First-principles data

## PtCuAu (I4mm)
r2SCAN results
unit cell volume (Z = 2): 88.38 Å³

## SnS$_2$ (Fd$\bar{3}$m)
HSE06 results
cell volume V (Z = 16): 1132 Å³

## ZnCu (Pmma)
PBEsol results
unit-cell volume (Z = 2): 49.22 Å³

## Y$_2$ScRh$_3$Ni$_6$ (C2/m)
r²SCAN+rVV10 results
conventional cell volume: 340.7 Å³
number of atoms in the cell: 24
volume per atom: 14.19 Å³

## Zr$_5$ZnSb$_9$ (P4/n)
r2SCAN results
unit cell volume (Z = 2): 704.7 Å³
volume per atom: 23.49 Å³

## Ta4Se5S3 (Cm)
SCAN+rVV10 results
unit-cell volume: 516.6 Å³
number of atoms in the cell: 24
volume per atom: 21.53 Å³

## CaNbB$_4$ (P6/mmm)
WC results
unit cell volume: 61.59 Å³
number of formula units Z: 1

## Sc3AlSi2 (Immm)
r²SCAN+D3(BJ)-ATM results
unit cell volume: 222.3 Å³
number of formula units Z: 2
volume per atom: 18.52 Å³

## ScAuIn (P63/mmc)
r2SCAN results
unit-cell volume: 121.0 Å³
number of atoms in the cell: 6

## Hf$_3$Ti$_3$Al$_2$ (Pmm2)
r2SCAN results
volume of the conventional unit cell: 148.5 Å³
number of formula units Z: 1

## LuAg$_2$In (Fm$\bar{3}$m)
PET-OMAD-S (machine-learned potential) results
cell volume: 317.5 Å³
number of atoms in the cell: 16
volume per atom: 19.84 Å³

## ScMnRh$_2$ (Fm$\bar{3}$m)
PBEsol results
cell volume V: 235.4 Å³
number of atoms in the cell: 16
volume per atom: 14.71 Å³

## ZnCuAg4 (C2/m)
HISS results
volume of the unit cell (12 atoms): 195.0 Å³

## CdH2O2 (P-3m1)
LDA results
unit cell volume (5 atoms): 46.53 Å³
volume per atom: 9.305 Å³

## CaZn$_2$Ga$_2$ (P4/nmm)
SevenNet-l3i5 (machine-learned potential) results
cell volume: 194.8 Å³
number of formula units Z: 2

## LiLuS$_2$ (P$\bar{3}$m1)
r²SCAN+rVV10 results
volume of the unit cell (4 atoms): 77.40 Å³

## MgNi$_3$ (P6$_3$/mmc)
PBEsol results
unit-cell volume: 93.93 Å³
number of atoms in the cell: 8
volume per atom: 11.74 Å³

## Ca7Cd4As4Te5 (R-3m)
r²SCAN+rVV10 results
volume of the unit cell (hexagonal axes, Z = 3): 1668 Å³

## CaPd2In7 (I4/mmm)
PBEsol results
volume of the unit cell (20 atoms): 452.6 Å³

## Cr$_4$AlC$_3$ (P6$_3$/mmc)
PBE results
volume of the unit cell (Z = 2): 159.8 Å³
volume per atom: 9.990 Å³

## GeBi$_2$Sb$_2$Te$_7$ (P3m1)
rev-vdW-DF2 results
unit cell volume: 389.7 Å³
number of formula units Z: 1

## wurtzite CdSe (P6$_3$mc)
r2SCAN results
cell volume: 115.7 Å³
number of atoms in the cell: 4
volume per atom: 28.93 Å³

## Gd2Zr2O7 (Fd-3m)
r2SCAN results
cell volume V: 1182 Å³
number of atoms in the cell: 88

## Rb$_5$TaCu$_2$P$_4$ (P$\bar{1}$)
r2SCAN results
conventional cell volume (Z = 2): 706.3 Å³
volume per atom: 29.43 Å³

## CaAl2O4 (P21/c)
PBEsol results
volume of the unit cell (Z = 8): 696.1 Å³
volume per atom: 12.43 Å³

## MnI$_2$ (P4/mmm)
LDA results
remark: not the ground state
conventional cell volume (Z = 1): 124.1 Å³
volume per atom: 41.37 Å³

## Cs$_2$NaAsBr$_2$Cl$_4$ (I4/mmm)
MACE-MPA-0 (machine-learned potential) results
unit-cell volume (Z = 2): 648.4 Å³
volume per atom: 32.42 Å³

## rock-salt ZrN (Fm$\bar{3}$m)
PET-OMAD-S (machine-learned potential) results
cell volume (8 atoms): 94.21 Å³

## TiNb$_2$Mo (Fm$\bar{3}$m)
r²SCAN+rVV10 results
cell volume (16 atoms): 269.6 Å³

## NiSi$_4$ (R$\bar{3}$m)
r2SCAN results
unit-cell volume (hexagonal axes): 499.2 Å³
number of atoms in the cell: 30

## Ca$_3$Ni$_4$Si$_4$ (Immm)
r2SCAN results
cell volume: 376.0 Å³
number of formula units Z: 2

## Hf5TiSn2 (I4/mmm)
LDA results
cell volume V: 317.3 Å³
number of formula units Z: 2